Simulation summary

r2SCAN+rVV10 with HSE06 band edges gives a selenium interstitial (Se_i) in chalcostibite-type copper antimony diselenide a (+/0) level relative to the valence band maximum of 0.39 eV, a (+/0) level's depth below the conduction band minimum of 0.82 eV, a (0/2−) level relative to the valence band maximum of 0.96 eV and a (0/2−) level's depth below the conduction band minimum of 0.25 eV.
r2SCAN meta-GGA predicts that a pair made of a germanium-for-zirconium substitution and a nitrogen-for-oxygen substitution (Ge_Zr–N_O) in monoclinic zirconium(IV) oxide [P2_1/c] (remark: the host may rearrange around Ge_Zr–N_O(+7); Ge_Zr–N_O(+7) may not be converged; Ge_Zr–N_O(+5) has rearranged away from the named sites) has a (7+/5+) level relative to the valence band maximum of -0.44 eV.
HSE06 hybrid DFT predicts that N on Te's site in NaPrTe2 [Fd-3m] (remark: further charges may be stable; 4f levels left out) has a (+/−) level relative to the valence band maximum of 0.08 eV and a (+/−) level's depth below the conduction band minimum of 1.55 eV.
HSE06 hybrid DFT gives a fluorine vacancy defect (v_F) in stannous monofluorophosphate [P2_1/c] a (+/−) level relative to the valence band maximum of 2.68 eV and a (+/−) level's depth below the conduction band minimum of 1.77 eV.
DD-RSH-CAM predicts that a phosphorus-for-germanium substitution (P_Ge) in Rb3AuGe4 [Pmmn] (4f site at (0.55, 0.25, 0.56)) (remark: further charges may be stable) has a (+/0) level relative to the valence band maximum of 1.46 eV and a (+/0) level's depth below the conduction band minimum of 0.06 eV.
DD-RSH-CAM gives a fluorine-for-oxygen substitution (F_O) in zinc(II) sulfate [Pnma] (on the 4c site with fractional coordinates (0.13, 0.25, 0.77)) (remark: By its imaginary polar vibration the perfect crystal would distort at 0 K, and these numbers are for the undistorted form) a (+/−) level relative to the valence band maximum of 5.40 eV and a (+/−) level's depth below the conduction band minimum of 3.49 eV.
HSE06 hybrid DFT gives an iron interstitial (Fe_i) in monoclinic gallium sesquioxide (remark: further charges may be stable) a (4+/3+) level relative to the valence band maximum of 0.14 eV, a (4+/3+) level's depth below the conduction band minimum of 4.07 eV, a (3+/2+) level relative to the valence band maximum of 1.73 eV, a (3+/2+) level's depth below the conduction band minimum of 2.48 eV, a (2+/+) level relative to the valence band maximum of 3.43 eV and a (2+/+) level's depth below the conduction band minimum of 0.78 eV.
r2SCAN+rVV10 with HSE06 band edges predicts that Mg on Nd's site in KNdS2 [R-3m] (remark: further charges may be stable; 4f levels left out) has a (+/0) level relative to the valence band maximum of 0.68 eV, a (+/0) level's depth below the conduction band minimum of 2.45 eV, a (0/−) level relative to the valence band maximum of 0.74 eV and a (0/−) level's depth below the conduction band minimum of 2.39 eV.
HSE06 hybrid DFT gives a hydrogen interstitial (H_i) in Mo2Se3S [P3m1] a (+/0) level relative to the valence band maximum of 1.00 eV and a (+/0) level's depth below the conduction band minimum of 0.22 eV.
HSE06 hybrid DFT gives a holmium-for-strontium substitution (Ho_Sr) in Ba3SrZn2W2O12 [R3m] (remark: further charges may be stable; 4f levels left out) a (+/0) level relative to the valence band maximum of 3.89 eV and a (+/0) level's depth below the conduction band minimum of 0.59 eV.
PBE0 predicts that a pair made of a magnesium-for-boron substitution and a nitrogen antisite on the boron site (Mg_B–N_B) in hexagonal boron nitride has a (2+/+) level relative to the valence band maximum of 0.63 eV, a (+/0) level relative to the valence band maximum of 2.24 eV and a (0/−) level relative to the valence band maximum of 3.86 eV.
HSE06 hybrid DFT predicts that a lithium-for-strontium substitution (Li_Sr) in Sr2(NO3)(OH)3 [P-62m] (remark: further charges may be stable) has a (0/−) level relative to the valence band maximum of 0.95 eV and a (0/−) level's depth below the conduction band minimum of 3.79 eV.
HSE06 hybrid DFT gives a chlorine-for-oxygen substitution (Cl_O) in potassium metaphosphate [P2_1/c] (reduced coordinates (0.27, 0.55, 0.03), position 4e) a (+/−) level relative to the valence band maximum of 4.03 eV and a (+/−) level's depth below the conduction band minimum of 3.00 eV.
DD-RSH-CAM gives N on Te's site in Ag2CdGeTeSe3 [Cm] a (0/−) level relative to the valence band maximum of 0.03 eV and a (0/−) level's depth below the conduction band minimum of 0.89 eV.
r2SCAN with HSE06 band edges predicts that a silicon interstitial (Si_i) in lutetium disilicate [C2/m] (remark: further charges may be stable) has a (4+/2+) level relative to the valence band maximum of 2.77 eV, a (4+/2+) level's depth below the conduction band minimum of 3.77 eV, a (2+/+) level relative to the valence band maximum of 3.96 eV, a (2+/+) level's depth below the conduction band minimum of 2.57 eV, a (+/0) level relative to the valence band maximum of 4.47 eV and a (+/0) level's depth below the conduction band minimum of 2.07 eV.
HSE06 hybrid DFT predicts that a hydrogen interstitial (H_i) in IGZO [Cmcm] has a (+/0) level relative to the valence band maximum of 2.72 eV and a (+/0) level's depth below the conduction band minimum of 0.02 eV.
HSE06 hybrid DFT gives a tungsten-for-tantalum substitution (W_Ta) in holmium orthotantalate [C2/c] (remark: further charges may be stable; 4f levels left out) a (+/0) level relative to the valence band maximum of 3.71 eV, a (+/0) level's depth below the conduction band minimum of 2.00 eV, a (0/−) level relative to the valence band maximum of 4.52 eV, a (0/−) level's depth below the conduction band minimum of 1.20 eV, a (−/3−) level relative to the valence band maximum of 5.51 eV and a (−/3−) level's depth below the conduction band minimum of 0.21 eV.
r2SCAN meta-GGA predicts that V on Si's site in amorphous SiO2 (mean over sites) (remark: the same calculation in HSE06 failed its lab check; a learned potential made the glass) has a (+/0) level relative to the valence band maximum of 2.15 eV, a (0/−) level relative to the valence band maximum of 4.25 eV and a (−/2−) level relative to the valence band maximum of 7.08 eV.
DD-RSH-CAM predicts that an oxygen vacancy defect (v_O) in C22H24N4O4Zn [P-1] (Wyckoff site 2i, x = 0.12, y = 0.82, z = 0.14) has a (2+/0) level relative to the valence band maximum of 1.58 eV and a (2+/0) level's depth below the conduction band minimum of 2.98 eV.
PBE0 gives a pair made of an aluminum-for-lanthanum substitution and a lanthanum vacancy defect (Al_La–v_La) in hexagonal lanthanum sesquioxide [P-3m1] (remark: the host may rearrange around Al_La–v_La(0); the host may rearrange around Al_La–v_La(-1); Al_La–v_La can rearrange into a lower defect) a (0/−) level relative to the valence band maximum of 1.53 eV.
HSE06 hybrid DFT gives a zinc interstitial (Zn_i) in Sr2ZnO3 [Pnma] (remark: further charges may be stable) a (2+/+) level relative to the valence band maximum of 3.31 eV, a (2+/+) level's depth below the conduction band minimum of 0.98 eV, a (+/0) level relative to the valence band maximum of 3.71 eV and a (+/0) level's depth below the conduction band minimum of 0.59 eV.
HSE06 hybrid DFT gives a magnesium interstitial (Mg_i) in LiMg2RuH7 [P6_3/mmc] (remark: further charges may be stable) a (+/0) level relative to the valence band maximum of 3.66 eV and a (+/0) level's depth below the conduction band minimum of 0.89 eV.
HSE06 hybrid DFT predicts that a vanadium-for-zinc substitution in Zn5Se4S [R3m] (3a (0, 0, 0.2)) has a (+/0) level relative to the valence band maximum of 1.27 eV and a (+/0) level's depth below the conduction band minimum of 1.18 eV.
r2SCAN with HSE06 band edges gives a calcium-for-yttrium substitution (Ca_Y) in spinel Y2MgS4 (remark: further charges may be stable) a (0/−) level relative to the valence band maximum of 0.50 eV and a (0/−) level's depth below the conduction band minimum of 2.29 eV.
r2SCAN with HSE06 band edges gives a sulfur-for-oxygen substitution (S_O) in tetragonal germanium(IV) oxide a (+/0) level relative to the valence band maximum of 1.48 eV and a (+/0) level's depth below the conduction band minimum of 2.26 eV.
r2SCAN with HSE06 band edges gives a sodium interstitial (Na_i) in cubic scandium sesquioxide (remark: further charges may be stable) a (+/0) level relative to the valence band maximum of 4.92 eV and a (+/0) level's depth below the conduction band minimum of 0.77 eV.
r2SCAN+rVV10 with HSE06 band edges gives Te vacancy in Ga4GeSb2Te [I-42m] (remark: further charges may be stable) a (2+/0) level relative to the valence band maximum of 0.07 eV and a (2+/0) level's depth below the conduction band minimum of 0.84 eV.
r2SCAN+rVV10 with HSE06 band edges predicts that a barium vacancy defect (v_Ba) in Ba3Sn2P4 [P2_1/c] (reduced coordinates (0.23, 0.06, 0.55), position 4e) (remark: further charges may be stable) has a (0/2−) level relative to the valence band maximum of 0.34 eV and a (0/2−) level's depth below the conduction band minimum of 1.01 eV.
r2SCAN+rVV10 with HSE06 band edges gives an iron-for-gallium substitution (Fe_Ga) in wurtzite gallium(III) antimonide a (0/−) level relative to the valence band maximum of 0.14 eV and a (0/−) level's depth below the conduction band minimum of 0.60 eV.
r2SCAN+rVV10 with HSE06 band edges gives a molybdenum vacancy defect (v_Mo) in Mo2SeS3 [P3m1] (1b position, fractional coordinates 1/3, 2/3, 0.49) a (+/0) level relative to the valence band maximum of 0.05 eV, a (+/0) level's depth below the conduction band minimum of 1.12 eV, a (0/−) level relative to the valence band maximum of 0.57 eV, a (0/−) level's depth below the conduction band minimum of 0.60 eV, a (−/2−) level relative to the valence band maximum of 1.05 eV and a (−/2−) level's depth below the conduction band minimum of 0.12 eV.
HSE06 hybrid DFT predicts that a hydrogen vacancy defect (v_H) in C14H10N6S4Zn [P2_12_12] has a (+/0) level relative to the valence band maximum of 0.98 eV, a (+/0) level's depth below the conduction band minimum of 1.65 eV, a (0/−) level relative to the valence band maximum of 1.12 eV and a (0/−) level's depth below the conduction band minimum of 1.51 eV.
r2SCAN with HSE06 band edges predicts that an oxygen vacancy defect (v_O) in Bi2S6O21 [P-1] (Wyckoff site 2i, x = 0.23, y = 0.7, z = 0.03) (remark: further charges may be stable) has a (0/−) level relative to the valence band maximum of 3.90 eV and a (0/−) level's depth below the conduction band minimum of 2.05 eV.